Simulation summary

* InAgTeS$_{4}$ (Imma): r2SCAN + spin-orbit coupling hole-band spin splitting 0.00 meV, valence-band spin-splitting coefficient α 0.00 eV Å, magnitude of the conduction-band spin splitting 0.00 meV, k-linear conduction-band spin-splitting coefficient 0.00 eV Å
* GaCa$_{2}$SbSe$_{5}$ (Cmc2$_{1}$): r2SCAN + spin-orbit coupling hole-band spin splitting 7 meV, magnitude of the conduction-band spin splitting 0.00 meV, k-linear conduction-band spin-splitting coefficient 0.23 eV Å
* SrCd$_{2}$Br$_{6}$·8H$_{2}$O (P2$_{1}$2$_{1}$2): r2SCAN + spin-orbit coupling hole-band spin splitting 0.00 meV, magnitude of the conduction-band spin splitting 0.00 meV
* tetragonal double perovskite strontium zinc tungstate: r2SCAN + spin-orbit coupling hole-band spin splitting 0.00 meV, valence-band spin-splitting coefficient α 0.00 eV Å, magnitude of the conduction-band spin splitting 0.00 meV, k-linear conduction-band spin-splitting coefficient 0.00 eV Å